DFT results

Formula; Symmetry; Functional; Remark; Result
tetragonal Zr3HfSi4S4; I4mm, No. 107; RPBE; -; "volume of the unit cell 416.5 Å³; number of formula units Z 2"
hexagonal SnCuLu; P6_3mc, No. 186; HSE06; -; "unit cell volume 124.8 Å³; number of formula units Z 2; volume per atom 20.80 Å³"
trigonal As2InB3N6; P3m1, No. 156; PBE+D3(BJ); -; "volume of the conventional unit cell 146.3 Å³; number of formula units Z 1"
trigonal Ge3Sn2C3; P3m1, No. 156; PET-OMat-S (machine-learned potential); -; "unit-cell volume 133.4 Å³; number of atoms in the cell 8"
trigonal Ga3P2Sb; P3m1, No. 156; SevenNet-0 (machine-learned potential); -; "cell volume (6 atoms) 139.8 Å³; volume per atom 23.30 Å³"
Rh3P3I5Cl; P31m; r2SCAN+D3(BJ); -; "volume of the conventional unit cell 298.1 Å³; number of formula units Z 1; volume per atom 24.84 Å³"
tetragonal SnCu2Hf2SiP2; P-4m2, No. 115; PBEsol; -; "unit-cell volume 125.0 Å³; number of formula units Z 1; volume per atom 15.62 Å³"
monoclinic Al3V2; C2/m, No. 12; r²SCAN; -; "cell volume V (Z = 2) 143.4 Å³; volume per atom 14.34 Å³"
monoclinic WHfO4; P2_1/c, No. 14; r²SCAN; -; "unit-cell volume 278.4 Å³; number of atoms in the cell 24"
cubic Zr31GaN32; Pm-3m, No. 221; r²SCAN; -; "conventional cell volume 768.0 Å³; number of formula units Z 1"
Hf2ZrRhAu2Al3; Amm2; MACE-MPA-0 (machine-learned potential); -; "cell volume 326.1 Å³; number of atoms in the cell 18"
orthorhombic Au2SiS2Se; Imm2, No. 44; PET-OMAD-S (machine-learned potential); -; "unit cell volume 257.8 Å³; number of formula units Z 2"
ZrGa2Si; P4/mmm; r²SCAN; doubtful: it relaxed to a cell whose proportions differ from the given one's by over 8%; "cell volume 67.01 Å³; number of formula units Z 1; volume per atom 16.75 Å³"
triclinic TcW7Lu15PbO48; P1, No. 1; r2SCANh; -; "conventional cell volume 864.0 Å³; number of atoms in the cell 72; volume per atom 12.00 Å³"
orthorhombic ZrHfMgN3; Imm2, No. 44; r²SCAN; -; "conventional cell volume 136.9 Å³; number of formula units Z 2"
rhombohedral Th2SiP; R-3m, No. 166; r²SCAN; -; "volume of the unit cell (hexagonal axes) 319.2 Å³; number of atoms in the cell 12"
monoclinic TiNbCN; P2/m, No. 10; PET-OMat-S (machine-learned potential); -; "cell volume 84.52 Å³; number of atoms in the cell 8"
NiAs-type zirconium monotelluride; -; r²SCAN; -; "cell volume 96.52 Å³; number of formula units Z 2; volume per atom 24.13 Å³"
rhombohedral Mn3PtCo4; R3m, No. 160; r²SCAN; doubtful; unit cell volume (hexagonal axes, Z = 3) 313.9 Å³
trigonal Zn3HgCd2Te6; P3m1, No. 156; MACE-MPA-0+D3(BJ) (machine-learned potential); -; "unit cell volume 381.4 Å³; number of formula units Z 1"
rhombohedral Mo6KS8; R-3, No. 148; r²SCAN; -; "unit cell volume (hexagonal axes) 887.0 Å³; number of formula units Z 3"
rhombohedral CrTeO3F3; R3, No. 146; r2SCAN+U; -; "unit cell volume (hexagonal axes) 288.5 Å³; number of formula units Z 3"
Y2Pt3Pd3; Pmmm; PBEsol; -; "unit-cell volume (8 atoms) 133.7 Å³; volume per atom 16.71 Å³"
monoclinic SnGa2Y4Ge3; Cm, No. 8; HSE06; -; "unit cell volume 450.1 Å³; number of atoms in the cell 20; volume per atom 22.51 Å³"
orthorhombic Al2InN3; Cmc2_1, No. 36; PBEsol; -; volume of the unit cell (Z = 4) 285.1 Å³
rhombohedral SnPb6STe6; R3m, No. 160; PBEsol; -; cell volume V (hexagonal axes, Z = 3) 1339 Å³
hexagonal Ir6WTa; P-6m2, No. 187; PET-OMat-S (machine-learned potential); -; unit-cell volume (Z = 1) 119.2 Å³
Hf3TiC2N2; Pmm2; PBEsol; -; "unit cell volume 90.81 Å³; number of formula units Z 1; volume per atom 11.35 Å³"
rhombohedral Ga2In2AsSb3; R3m, No. 160; PBE+D3(BJ); -; unit cell volume (hexagonal axes, 24 atoms) 734.7 Å³
monoclinic NiCoFe2; P2/m, No. 10; PBEsol; -; unit cell volume (Z = 1) 43.51 Å³
Sc3RuSi3; Pnma; r2SCAN+rVV10; -; "volume of the conventional unit cell 476.0 Å³; number of formula units Z 4"
tetragonal InIr2U2; P4/mbm, No. 127; r²SCAN; doubtful; "cell volume V 211.7 Å³; number of atoms in the cell 10; volume per atom 21.17 Å³"